Simulation summary

Compound  Space group  Method  Volume of the conventional unit cell [Å³]  Number of atoms in the cell
TiSiO4  Cmmm  PET-OMat-S (machine-learned potential)  112.3  12